First-principles data

Within DFT (r2SCAN), Fe1 Te2 Zr6 (P-62m) is found to have a conventional cell volume (Z = 1) of 190.5 Å³.
C2 Hf3 Si2 Ti1 (P3m1) was studied in PET-OMat-S (machine-learned potential), where its conventional cell volume equals 120.1 Å³, its number of formula units Z equals 1 and its volume per atom equals 15.01 Å³.